{"formula": "Y2ZrTc", "sg": "Pnma", "xc": "r2SCAN meta-GGA", "volume of the conventional unit cell [Å³]": 406.1, "number of atoms in the cell": 16}
{"formula": "melilite-type Ca2MgSi2O7", "xc": "LAK", "volume of the unit cell (24 atoms) [Å³]": 306.5, "volume per atom [Å³]": 12.77}
{"formula": "MnIrB4", "sg": "Pmm2", "xc": "PET-OMat-S (machine-learned potential)", "unit cell volume (Z = 1) [Å³]": 51.51, "volume per atom [Å³]": 8.585}
{"formula": "Sr2Zn3Cd5", "sg": "P-4m2", "xc": "r2SCAN meta-GGA", "unit cell volume [Å³]": 242.0, "number of formula units Z": 1, "volume per atom [Å³]": 24.20}
{"formula": "B2AsSb", "sg": "R3m", "xc": "DFT-LDA", "unit-cell volume (hexagonal axes, Z = 3) [Å³]": 183.5, "volume per atom [Å³]": 15.30}
{"formula": "La2NiAu", "sg": "P21/m", "xc": "r2SCAN meta-GGA", "unit cell volume (Z = 2) [Å³]": 203.8}
{"formula": "ReSSe", "sg": "P63mc", "xc": "PBE+D3(BJ)", "conventional cell volume (Z = 2) [Å³]": 107.2, "volume per atom [Å³]": 17.87}
{"formula": "CaVSi2O6", "sg": "C2/c", "xc": "r2SCAN+U", "volume of the conventional unit cell (Z = 4) [Å³]": 452.4}
{"formula": "BaMg4GeSb2", "sg": "R-3m", "xc": "HSEsol", "unit cell volume (hexagonal axes, Z = 3) [Å³]": 663.4, "volume per atom [Å³]": 27.64}
{"formula": "Rb2TiBr4Cl2", "sg": "I4/mmm", "xc": "r2SCAN meta-GGA", "volume of the unit cell (Z = 2) [Å³]": 562.4}
{"formula": "LuAu5", "sg": "F-43m", "xc": "HSEsol", "unit-cell volume [Å³]": 447.7, "number of formula units Z": 4, "volume per atom [Å³]": 18.65}
{"formula": "rutile VO2", "sg": "P42/mnm", "xc": "DFT (PBE)", "unit-cell volume (Z = 2) [Å³]": 59.85}
{"formula": "CaV3O5", "sg": "Cmcm", "xc": "r2SCAN+rVV10", "unit cell volume [Å³]": 371.9, "number of formula units Z": 4}
{"formula": "CsRbCa2Bi2", "sg": "P4mm", "xc": "HSE06 hybrid DFT", "unit cell volume (6 atoms) [Å³]": 268.1}
{"formula": "Hf3GeO8", "sg": "Cmmm", "xc": "LAK", "volume of the unit cell [Å³]": 251.7, "number of atoms in the cell": 24}
{"formula": "SnI4", "sg": "P-43m", "xc": "DFT-LDA", "cell volume [Å³]": 200.8, "number of atoms in the cell": 5}
{"formula": "LaMg4In2", "sg": "P42/mnm", "xc": "r2SCAN meta-GGA", "unit cell volume (Z = 2) [Å³]": 355.7}
{"formula": "Ni2AuBi", "sg": "Fm-3m", "xc": "revPBE", "volume of the conventional unit cell (Z = 4) [Å³]": 258.5, "volume per atom [Å³]": 16.15}
{"formula": "TiCu3", "sg": "P4/mmm", "xc": "DFT (PBEsol)", "conventional cell volume [Å³]": 49.80, "number of atoms in the cell": 4}
{"formula": "Ti4NiBi2", "sg": "I4/mcm", "xc": "r2SCAN meta-GGA", "volume of the conventional unit cell (Z = 4) [Å³]": 543.8}
{"formula": "MnFe2PdNi2", "sg": "P4mm", "xc": "DFT (PBEsol)", "unit cell volume [Å³]": 71.51, "number of atoms in the cell": 6, "volume per atom [Å³]": 11.92}
{"formula": "Hg3Ge", "sg": "R-3m", "xc": "DFT (PBE)", "conventional cell volume (hexagonal axes, Z = 6) [Å³]": 806.2, "volume per atom [Å³]": 33.59}
{"formula": "CoHgC4N4Se3S", "sg": "P1", "xc": "DFT (PBEsol)", "cell volume [Å³]": 299.8, "number of atoms in the cell": 14, "volume per atom [Å³]": 21.41}
{"formula": "Mn4CuAl5", "sg": "P4/mmm", "xc": "r2SCAN meta-GGA", "cell volume V [Å³]": 136.7, "number of atoms in the cell": 10}
{"formula": "K2BaGeS4", "sg": "Cc", "xc": "DFT (PBE)", "cell volume (Z = 4) [Å³]": 930.9}
{"formula": "BeHg2Zn2Se5", "sg": "I-4m2", "xc": "r2SCAN meta-GGA", "volume of the conventional unit cell [Å³]": 479.5, "number of formula units Z": 2}
{"formula": "AcLaTl2Te3Se", "sg": "P1", "xc": "PET-OMat-S (machine-learned potential)", "unit cell volume [Å³]": 616.6, "number of formula units Z": 2}
{"formula": "Lu2Zn17", "sg": "R-3m", "xc": "DFT (PBEsol)", "cell volume V (hexagonal axes) [Å³]": 850.5, "number of formula units Z": 3}
{"formula": "CoRh2Se2", "sg": "Ibam", "xc": "r2SCAN meta-GGA", "volume of the conventional unit cell [Å³]": 300.0, "number of atoms in the cell": 20}
{"formula": "scheelite-type LuVO4", "sg": "I41/a", "xc": "r2SCAN meta-GGA", "unit-cell volume (Z = 4) [Å³]": 271.4}
{"formula": "L10 NiFe", "xc": "DFT (PBE)", "volume of the unit cell (Z = 1) [Å³]": 22.60}
{"formula": "θ-TaN", "sg": "P-6m2", "xc": "revPBE", "unit cell volume [Å³]": 22.09, "number of formula units Z": 1}